Computed values

compound & symmetry & system & functional & remark & result & observed \\
\hline
La21Mn8C12Bi7 & Fm-3m & La and Mn on each other's sites, charge: 0 & DFT-r2SCAN & ends as another defect, in which an exchanged atom lies far from the site that it was given & energy cost of swapping two nearby atoms 3.41 eV & - \\
CsIn$_{3}$O$_{5}$ & Pnma & - & DFT-r2SCAN & without LO-TO splitting & maximum zone-center phonon frequency (no LO-TO splitting) 639 cm^-1 & - \\
CoAg$_{3}$ & Pm$\bar{3}$m & - & AM05 & doubtful & average v$_{F}$ 1.721 10⁵ m/s; spin polarization ratio near the Fermi energy -78.52 % & - \\
Ti$_{5}$Se$_{4}$ & I4/m & neutral $\mathrm{V_{Se}}$, Se-rich limit & DFT-r2SCAN & - & formation energy E$_{f}$ 4.30 eV & - \\
K$_{2}$PuAs$_{2}$O$_{6}$ & C2/m & - & r2SCAN shifted to the HSE06 gap & - & optical absorption edge at 1 μm⁻¹ (direct transitions only) 3.21 eV; calculated optical absorption onset relative to E$_{g}$ 0.37 eV; optical absorption edge at 10 μm⁻¹ (direct transitions only) 4.26 eV; direct absorption coefficient at 589 nm 0.00 per μm; η$_{max}$ of an ideal 0.5 μm thick solar cell (direct transitions only) 2.4 % & - \\
monoclinic ZrO2 & P21/c & C on O's site next to Ge on Zr's site & PBE0 & the host may rearrange around C_O(+4) & association energy ($\mathrm{C_{O}}^{4+}$ + $\mathrm{Ge_{Zr}}^{0}$ ⇌ ($\mathrm{C_{O}}$-$\mathrm{Ge_{Zr}}$)$^{4+}$, positive = bound) 2.40 eV & - \\
Li$_{2}$AgAsSe$_{4}$ & I$\bar{4}$ & - & r2SCAN+rVV10 & - & ab-plane effective electron mass 0.84 mₑ; effective electron mass in the c direction 4.0 mₑ & - \\
TlFe(CO$_{3}$)$_{2}$ & R$\bar{3}$ & - & DFT-HSE06 & - & highest Fe on-site moment magnitude within atom-centered spheres 4.10 Bohr magnetons & - \\
Cr$_{2}$Te$_{2}$ICl & Pmm2 & - & r2SCAN+rVV10 & - & per-atom electron population of the occupied I(5p) states 5.3; iodine 5p band centre (filled states only, Fermi level at zero) -2.60 eV; per-atom electron population of the occupied Cl(3p) states 5.5; chlorine 3p band centre (filled states only, Fermi level at zero) -3.84 eV & - \\
CaNi$_{2}$In & Pmma & - & DFT-r2SCAN & - & interband imaginary permittivity ε″ at 0.5 eV 71; interband imaginary permittivity ε″ at 0.75 eV 52; interband imaginary permittivity ε″ at 1 eV 31; interband imaginary permittivity ε″ at 1.25 eV 22; interband imaginary permittivity ε″ at 1.5 eV 20; interband imaginary permittivity ε″ at 2 eV 17 & - \\
Ba2Ag6Zn3 & P-62m & - & DFT-r2SCAN & - & plasma energy ħω_p 3.98 eV; root mean square (RMS) electron velocity on the Fermi surface 6.07 ×10⁵ m/s; λ × ρ$_{0}$ 20.4 ×10⁻¹⁶ Ω m²; smallest intraband plasma frequency 3.96 eV; largest principal plasma frequency 4.02 eV; figure of merit ρλ along the optimal transport axis 20.0 ×10⁻¹⁶ Ω m² & - \\
Nb6MnRu & I4/mmm & - & DFT-r2SCAN & metallic, and in good metals electrons carry most of the heat & bulk-to-shear modulus ratio 3.31; longitudinal sound velocity 5.28 km s⁻¹; transverse elastic wave velocity v$_{t}$ 2.45 km s⁻¹; mean sound speed 2.76 km s⁻¹; T$_{Debye}$ 321 K; minimum lattice thermal conductivity 0.86 W/m-K & - \\
YNbRh2Bi2 & Pmn21 & - & DFT-r2SCAN & signs depend on the cell's orientation & ionic Pockels tensor component r$_{51}$^ion 1.21 pm/V; ionic Pockels tensor component r$_{13}$^ion 1.25 pm/V; ionic Pockels tensor component r$_{42}$^ion -0.87 pm/V; ionic Pockels tensor component r$_{23}$^ion -0.96 pm/V; ionic Pockels tensor component r$_{33}$^ion -0.03 pm/V & - \\
LaYGa & P4/nmm & - & DFT-r2SCAN & - & La magnetic moment 0.21 Bohr magnetons; Y magnetic moment 0.27 Bohr magnetons; Ga magnetic moment -0.10 Bohr magnetons & - \\
Lu$_{5}$In$_{3}$O & I4/mcm & - & DFT-r2SCAN & - & C$_{abs}$/V of a small sphere in water (400–700 nm) 25 μm²/μm³; C$_{abs}$/V of a small sphere in water (700–1350 nm) 4.2 μm²/μm³ & - \\
AlIr$_{2}$O$_{6}$ & P321 & double counting: following, kelvin: 600 & r2SCAN+DMFT at 600 K & - & magnetic-ion contribution to the states at the poorer edge of the DMFT gap (0 if there is no gap or a wide band sets it) 0.00 % & - \\
Au$_{5}$Cu & P$\bar{6}$2m & $\mathrm{Li_{Au}}$ (next to 9 Au and 3 Cu), on 1 of 30 sublattice sites & MACE-MPA-0 (machine-learned potential) & - & ΔE$_{sub}$ -1.17 eV & - \\
LiYPt$_{2}$Ga$_{2}$ & P$\bar{3}$m1 & - & DFT-r2SCAN & - & principal EFG component V$_{zz}$ at the Li site 0.02 ×10²¹ V/m²; principal EFG component V$_{zz}$ at the Y site -3.08 ×10²¹ V/m²; asymmetry parameter of the electric field gradient at Y 0.00; principal EFG component V$_{zz}$ at the Ga site 8.94 ×10²¹ V/m²; asymmetry parameter of the electric field gradient at Ga 0.00; Ga NQCC (absolute value) 36.9 MHz & - \\
BaSe$_{3}$ & P$\bar{4}$2$_{1}$m & $\mathrm{V_{Se}}$, site multiplicity 4, Wyckoff letter e, coordinates 0.19 0.69 0.48 & DFT-HSE06 & further charges may be stable & ε(+/0) − E$_{v}$ 0.21 eV; E$_{c}$ − ε(+/0) 1.70 eV & - \\
K$_{3}$GeO$_{3}$(NH$_{2}$) & P$\bar{1}$ & 300 K & DFT-r2SCAN & - & κ$_{ph}$ ∥ a 1.5 W/m-K; κ$_{lat}$ (b axis) 1.6 W/m-K; κ$_{L}$,c 1.4 W/m-K & - \\
Bi2SSe2 & R3m & sheet, 1 layer & rVV10 & - & energy of cleavage 0.40 J/m^2 & - \\
Ag2AsSe3 & Imm2 & (010) surface, 12.0 Å film & DFT-r2SCAN & doubtful & E$_{vac}$ − E$_{F}$ 5.40 eV & - \\
Sc$_{3}$Zr$_{3}$RuTe$_{2}$ & P$\bar{6}$2m & - & DFT-r2SCAN & - & Re ε$_{r}$ at 633 nm wavelength -0.28; imaginary dielectric function ε$_{2}$(633 nm) 16 & - \\
CsRbCu$_{2}$F$_{8}$ & I$\bar{4}$ & - & DFT-r2SCAN & - & ab-plane effective electron mass 1.3 mₑ & - \\
CaCoSi3 & I4mm & - & DFT-r2SCAN & - & spectral width of the hyperbolic regime 0.00 eV; average interband ε₂ between 800 and 2500 nm 40 & - \\
Na$_{2}$CeUS$_{4}$ & P2/m & - & DFT-r2SCAN & - & magnetization 0.24 T & - \\
Zr$_{4}$GaO$_{2}$S & P$\bar{6}$m2 & using the Zr$_{4}$GaN$_{2}$S cell parameters & DFT-r2SCAN & - & D(E) averaged from about 0.2 eV below to about 0.2 eV above E$_{F}$ 0.817 states/eV per atom & - \\
Pd5Cu2Ag & I4/mmm & - & DFT-r2SCAN & - & reflectance at 450 nm 61 %; reflectance at 550 nm 64 %; reflectance at 633 nm 67 %; reflectance at 650 nm 67 % & - \\
Li2PmSmSe4 & P2/m & - & DFT-r2SCAN & - & average volume per atom 24.4 Å3/atom & - \\
ThNi2Si2 & I4/mmm & - & DFT-r2SCAN & - & density 8.55 g/cm³; ΔE vs. competing phases 15 meV/atom; cohesion energy 5.76 eV per atom; electronic DOS g(E$_{F}$) 0.50 per eV per atom & density 8.49 g/cm³ (ThCr2Si2 type, X-ray density, X-ray diffraction) \\
ZrRuSi & Pnma & uniaxial ε_[001] = +2.4%, ε$_{⊥}$ = 0 & SevenNet-0 (machine-learned potential) & - & strain energy 6.377 meV/atom; stress along the uniaxial loading direction (positive for tension) 5.105 GPa & - \\
TaCuZn$_{2}$ & P4mm & - & DFT-PBEsol & - & average volume per atom 14.0 Å3/atom & - \\